First-principles data

PbMn3(BO3)4 in R32; r2SCAN+U; bulk resistivity times mean free path along the axis where the product is largest 82.8 ×10⁻¹⁶ Ω m²; spin polarization P of the electric current 100 %
YWFe6Co5 in Imm2, orthorhombic; r2SCAN; bulk resistivity times mean free path along the axis where the product is largest 34.7 ×10⁻¹⁶ Ω m²; spin polarization P of the electric current 28 %
Y2ZrNbN4 in P2/m, monoclinic; r2SCAN; bulk resistivity times mean free path along the axis where the product is largest 14.5 ×10⁻¹⁶ Ω m²
MnPdPt2 in I4/mmm, tetragonal; r2SCAN; bulk resistivity times mean free path along the axis where the product is largest 14.0 ×10⁻¹⁶ Ω m²
Zr5Ge3Si in P6_3/mcm, hexagonal; r2SCAN; bulk resistivity times mean free path along the axis where the product is largest 32.9 ×10⁻¹⁶ Ω m²
MnAu4Sn in P4/mmm, tetragonal; r2SCAN; bulk resistivity times mean free path along the axis where the product is largest 38.6 ×10⁻¹⁶ Ω m²
Ba3Pd4Sn2 in C2/m; r2SCAN; bulk resistivity times mean free path along the axis where the product is largest 114 ×10⁻¹⁶ Ω m²
CrSbSe2 in R-3m; r2SCAN; bulk resistivity times mean free path along the axis where the product is largest 242 ×10⁻¹⁶ Ω m²
NiAu3As8 in R-3, rhombohedral; r2SCAN; bulk resistivity times mean free path along the axis where the product is largest 15.3 ×10⁻¹⁶ Ω m²
BaY2Zn3 in P4/mmm, tetragonal; r2SCAN; bulk resistivity times mean free path along the axis where the product is largest 27.6 ×10⁻¹⁶ Ω m²
Y8Ge3SeS4 in R-3m; r2SCAN; bulk resistivity times mean free path along the axis where the product is largest 27.6 ×10⁻¹⁶ Ω m²
HfMn4B2 in Cmmm, orthorhombic; r2SCAN; bulk resistivity times mean free path along the axis where the product is largest 66.9 ×10⁻¹⁶ Ω m²
Nb2RuGa3 in P6_3/mmc, hexagonal; r2SCAN; bulk resistivity times mean free path along the axis where the product is largest 16.2 ×10⁻¹⁶ Ω m²
WNiIr in Imm2; r2SCAN; bulk resistivity times mean free path along the axis where the product is largest 25.9 ×10⁻¹⁶ Ω m²
Y3Al3Si2 in Cmcm, orthorhombic; r2SCAN; bulk resistivity times mean free path along the axis where the product is largest 26.8 ×10⁻¹⁶ Ω m²
Mg3Al13 in Amm2, orthorhombic; r2SCAN; bulk resistivity times mean free path along the axis where the product is largest 8.41 ×10⁻¹⁶ Ω m²
V3Ru2Ga2 in R-3m, rhombohedral; r2SCAN; bulk resistivity times mean free path along the axis where the product is largest 59.3 ×10⁻¹⁶ Ω m²
Mn5Co3 in Cmmm, orthorhombic; r2SCAN; bulk resistivity times mean free path along the axis where the product is largest 31.6 ×10⁻¹⁶ Ω m²; spin polarization P of the electric current 99 %
RhIrZn4Si2 in P-6m2, hexagonal; r2SCAN; bulk resistivity times mean free path along the axis where the product is largest 72.9 ×10⁻¹⁶ Ω m²
Rh4PtGa5 in P4/mmm, tetragonal; r2SCAN; bulk resistivity times mean free path along the axis where the product is largest 16.0 ×10⁻¹⁶ Ω m²
ZnGa4 in Fmmm; r2SCAN; bulk resistivity times mean free path along the axis where the product is largest 6.71 ×10⁻¹⁶ Ω m²
Pd6BiSe2 in I4mm, tetragonal; r2SCAN; bulk resistivity times mean free path along the axis where the product is largest 76.5 ×10⁻¹⁶ Ω m²
ordered Ba1.5Sr3.5Ga2 in C2/m, monoclinic; r2SCAN; bulk resistivity times mean free path along the axis where the product is largest 121 ×10⁻¹⁶ Ω m²; spin polarization P of the electric current -73 %
Y2ThRu3 in P-3m1, trigonal; r2SCAN; bulk resistivity times mean free path along the axis where the product is largest 14.8 ×10⁻¹⁶ Ω m²
Ba4Rh2Ag5 in P2/m, monoclinic; r2SCAN; bulk resistivity times mean free path along the axis where the product is largest 42.7 ×10⁻¹⁶ Ω m²
ordered Ti3Ga0.75Al0.25 in P4/mmm, tetragonal; r2SCAN; bulk resistivity times mean free path along the axis where the product is largest 17.0 ×10⁻¹⁶ Ω m²
Mg2Pd3 in C2/m; r2SCAN; bulk resistivity times mean free path along the axis where the product is largest 18.7 ×10⁻¹⁶ Ω m²
Sr2NiPt4Sn3 in P-4m2; r2SCAN; bulk resistivity times mean free path along the axis where the product is largest 59.2 ×10⁻¹⁶ Ω m²
V6WGe in Amm2, orthorhombic; r2SCAN; bulk resistivity times mean free path along the axis where the product is largest 16.5 ×10⁻¹⁶ Ω m²
LaAu4Zn2 in I4/mmm; r2SCAN; bulk resistivity times mean free path along the axis where the product is largest 14.3 ×10⁻¹⁶ Ω m²
Ba4Rh3NbO12 in R-3m, rhombohedral; r2SCAN; bulk resistivity times mean free path along the axis where the product is largest 956 ×10⁻¹⁶ Ω m²
Ba3LaTa2O9 in P-3m1, trigonal; r2SCAN; bulk resistivity times mean free path along the axis where the product is largest 31.0 ×10⁻¹⁶ Ω m²